We ran r2SCAN+rVV10 on In2BaTe2S2 (Cccm) and found that its ΔHf is -1.10 eV/atom. We ran r2SCAN+rVV10 on AlGeTe3 (Cmc2_1) and found that its ΔHf is -0.22 eV/atom. When Sn2HfGeO8 (P2/m) is calculated with N12, the ΔHf is -2.14 eV/atom. When Rb2SiH6 (Fm-3m) is calculated with BLYP, the ΔHf is -0.18 eV/atom. When Ta2YLaO8 (P2) (SL with (m, n) = (1, 1)) is calculated with r2SCAN meta-GGA, the ΔHf is -3.57 eV/atom. When Al2AsSb (P-4m2) is calculated with DFT (PBEsol), the ΔHf is -0.24 eV/atom. When Nb5ZrC6 (C2/m) is calculated with r2SCAN meta-GGA, the ΔHf is -0.70 eV/atom. When RhCu8La7O16 (C2/m) is calculated with r2SCANh, the ΔHf is -2.28 eV/atom. Measurements on NaBF4 (Cmcm) find a formation enthalpy of -1844 kJ/mol. When ferruccite (sodium fluoroborate) is calculated with optB88-vdW, the ΔHf is -3.10 eV/atom. When TcMn2O6 (P-31m) is calculated with r2SCANh, the ΔHf is -1.85 eV/atom. When ZnNiAs (P4/nmm) is calculated with HSE06 hybrid DFT (remark: doubtful: it includes the strain energy of another functional's geometry), the ΔHf is -0.30 eV/atom. When Fe2RuBa3Se9 (P-3m1) is calculated with r2SCAN meta-GGA (remark: doubtful: it includes the strain energy of another functional's geometry), the ΔHf is -0.93 eV/atom. When BeAg2SnS4 (I-4) is calculated with DFT (PBEsol), the ΔHf is -0.46 eV/atom. We ran r2SCAN meta-GGA on zinc metagermanate (ZnGeO3) (C2/c) and found that its ΔHf is -1.74 eV/atom. When Hf2VO6 (P42/mnm) is calculated with r2SCAN+U, the ΔHf is -3.35 eV/atom. When Cr3In2O12 (Ia-3d) is calculated with r2SCAN meta-GGA, the ΔHf is -1.76 eV/atom.